{"compound": "La6RuSb2", "space_group": "P-62m", "method": "r²SCAN+rVV10", "nearest-neighbour La–Ru distance [Å]": 2.94, "nearest-neighbour La–Sb distance [Å]": 3.37}